{"compound": "Hf6Si2B", "space_group": "P-62m", "method": "DFT-r2SCAN", "absorptive part of the interband relative permittivity at 3 eV": 9.1, "absorptive part of the interband relative permittivity at 5 eV": 8.4}
{"compound": "Rh3La4", "space_group": "I-43d", "system": "(211) surface, a half layer of La termination above La and Rh", "method": "DFT-r2SCAN", "WF [eV]": 2.52}